{"compound": "monoclinic Cs₂NaTl₃Cl₆", "space_group": "C2/m", "method": "r2SCAN+rVV10 shifted to the HSE06 gap", "n∞": 1.83, "electronic part of the relative permittivity (εel)": 3.33, "refractive index n (λ = 589 nm)": 1.87, "long-wavelength birefringence": 0.011, "589 nm birefringence": 0.012, "Abbe value": 26}
{"compound": "rhombohedral perovskite BiAlO₃", "system": "Zr-on-Al substitution (Zr_Al), 1 in 8", "method": "PET-MAD-S 1.6 (machine-learned potential)", "ΔE_sub [eV]": -0.79}
{"compound": "tetragonal Y₂CuAu₃Ga₄", "space_group": "P4̄m2", "method": "r²SCAN", "cell volume per atom [Å^3/atom]": 18.9}
{"compound": "orthorhombic Sc₄RhPd₂", "space_group": "Cmmm", "method": "r²SCAN", "CIELAB lightness L*": 75, "redness (a*)": 3, "CIE b*": 17, "chroma C*": 17}
{"compound": "orthorhombic InGa₂N₃", "space_group": "Cmc2₁", "system": "H interstitial (Hᵢ)", "method": "r2SCAN with HSE06 band edges", "E(+/0) - E_VBM [eV]": 2.15, "E_CBM - E(+/0) [eV]": 0.02}
{"compound": "orthorhombic Ca₂BN₂Cl", "space_group": "Pnma", "system": "CB electrons", "method": "r2SCAN + SOC", "Seebeck coefficient (1e+18 cm⁻³ doping, 600 K) [μV/K]": -486, "Seebeck coefficient (1e+19 cm⁻³ doping, 600 K) [μV/K]": -291, "Seebeck coefficient (1e+20 cm⁻³ doping, 600 K) [μV/K]": -124, "Seebeck coefficient (1e+21 cm⁻³ doping, 600 K) [μV/K]": -78}
{"compound": "tetragonal Sr₃Ta₂O₇", "space_group": "I4/mmm", "method": "r²SCAN", "VLT (10 nm film) [%]": 94, "hyperbolic spectral bandwidth Δ(ħω) [eV]": 0.60, "average interband ε₂ between 800 and 2500 nm": 7.4}
{"compound": "orthorhombic BiTi₈O₇", "space_group": "Cmmm", "system": "isolated Al impurity", "method": "r²SCAN", "remark": "it replaces Bi", "solution energy at the solubility limit [eV]": -0.40, "volume change [Å³ per solute atom]": -7.3}
{"compound": "orthorhombic Na₂PdO₂", "space_group": "Immm", "system": "O vacancy defect (Vac_O), in the growth that favours it most", "method": "r2SCAN with HSE06 band edges", "E_form (EF at midgap) [eV]": 1.15}
{"compound": "monoclinic Sr₂NdSbO₆", "space_group": "P2₁/c", "method": "r²SCAN", "remark": "4f levels left out", "hull distance [meV per atom]": 0.0, "calculated density [g cm⁻³]": 6.03, "heat of formation with spin-orbit effects included [eV atom⁻¹]": -2.840, "experiment": "Sr2NdSbO6 (tetragonal): density = 6.13 g/cm³"}
{"compound": "Sr3Ni7N4", "space_group": "Immm", "method": "r²SCAN", "cell volume per atom [Å^3/atom]": 15.8}
{"compound": "cubic ReGa₄", "space_group": "Im3̄m", "method": "r²SCAN", "interband part of Im ε(ω) at a photon energy of 0.5 eV": 19, "interband part of Im ε(ω) at a photon energy of 0.75 eV": 16, "interband part of Im ε(ω) at a photon energy of 1 eV": 6.4, "interband part of Im ε(ω) at a photon energy of 1.25 eV": 4.2, "interband part of Im ε(ω) at a photon energy of 1.5 eV": 1.3, "interband part of Im ε(ω) at a photon energy of 2 eV": 0.44}